Simulation summary

[r²SCAN+rVV10] α-Ti3AlC2 (0001) on top of trigonal PtSe2 (0001): W_sep = 2.97 J m⁻², d_min (film–substrate) = 2.43 Å, work function difference (Ti3AlC2 minus PtSe2) = -0.18 eV
[r²SCAN+rVV10] CuZn (110) on top of Y2O3 (110) (remark: this method failed a lab check: a work of adhesion's change between two substrates): W_sep = 1.07 J m⁻², work of adhesion (capped at twice the metal surface energy) = 1.07 J m⁻², equilibrium wetting angle θeq = 110 deg